DFT results

We ran DFT (PBE) on a (001)-oriented surface of LiMgHf2Al2 (P-4m2) (terminated at a different atomic plane) and found that its surface formation energy is 1.10 J/m2.
We ran VASP (PBEsol with hybrid band edges) on BP, doped with 10^18.8 cm⁻³ Be, grown at 1100 °C with anion share 0.24 and found that its log10 of the hole concentration in cm⁻³ is 18.52, its acceptor level EA is 0.0792 eV, its base-10 logarithm of the equilibrium solubility in cm⁻³ is 19.09 and its chemical-potential supersaturation is -0.159 eV.
We ran HSE06 hybrid DFT on AlSbO4 (I4_1md) and found that its calculated electronic band gap is 3.46 eV.
When LiPdCd2 (Fm-3m) is calculated with r2SCAN meta-GGA, the volume per atom is 17.0 Å³/atom.
When SbSF (Cmc2_1) is calculated with HSE06 hybrid DFT, the calculated smallest direct band-gap energy Eg,dir is 2.11 eV.
When LiAg7 (Fm-3m) is calculated with DFT (PBE), the density of states N(E) averaged over approximately EF ± 0.2 eV is 0.298 states/eV per atom.
When NaMnO2 (P2_1/c) is calculated with r²SCAN+U, the D_calc is 4.10 g/cm^3. As measured, NaMnO2 (β, Pmmn) has a density of 4.2 g/cm³.
We ran DFT-LDA on WIrO4 (Cmmm) (-2.4% uniaxial strain parallel to [010]) and found that its a is 6.444 Å, its lattice parameter b is 6.469 Å, its cell parameter along the c axis is 3.048 Å, its D_calc is 11.50 g/cm^3, its nearest-neighbor distance averaged over all atoms is 1.941 Å and its shortest bond length from Ir to its first coordination sphere is 1.958 Å.
When ZnMn4S5 (P3m1) is calculated with r²SCAN+rVV10, the maximum magnetic moment on an individual atom is 4.10 μ_B, the saturation magnetization is 0.00 T and the ferromagnetic stabilization energy relative to the lowest competing magnetic order is -192 meV per magnetic atom.
When ThTiI6 (R3) is calculated with constrained RPA (on PBEsol's bands without spin), the cRPA Hubbard U for the frontier d bands is 1.9 eV, the JH (cRPA, frontier d bands) is 0.22 eV, the cRPA U/W ratio of the frontier d bands is 6.06 and the energy cost of moving an electron between two ions divided by the hopping broadening of its orbitals is 4.15.
When PtAs2 (Pa-3) is calculated with PET-OMAD-S (machine-learned potential) (remark: without LO-TO splitting), the ω_max(Γ) is 275 cm-1.
We ran HSE06+D3 on UTeO6 (P2_1/c) and found that its net magnetic moment μ is 0.00 Bohr magnetons per atom.
We ran a calculation of effective masses (r²SCAN on HSE06's structure, without spin-orbit coupling) on RbCaSb (P4/nmm) and found that its hole effective mass in the lightest direction is 2.15 mₑ, its hole effective mass in the heaviest direction is 31.09 mₑ, its separation ΔE between the top valence band and the next lower band at the hole band edge is 0.25 eV, its minimum CB to CB+1 separation ΔE_min around the CBM is 0.00 eV, its minimum VB1–VB2 splitting over states near the VBM is 0.02 eV and its direction-averaged effective mass of electrons or holes, whichever is heavier (r2SCAN) is 3.12 mₑ.
We ran r2SCAN meta-GGA on CeGa2 (P6/mmm) and found that its volume per atom is 22.6 Å³/atom.
When LiTiCl4 (I-4m2) is calculated with r²SCAN+rVV10, the maximum magnetic moment on an individual atom is 0.80 μ_B, the saturation magnetization is 0.00 T and the ferromagnetic stabilization energy relative to the lowest competing magnetic order is -31 meV per magnetic atom.
We ran HSE06 hybrid DFT on Na5Sm2NbO8 (P2/m) and found that its volume per atom is 13.6 Å³/atom.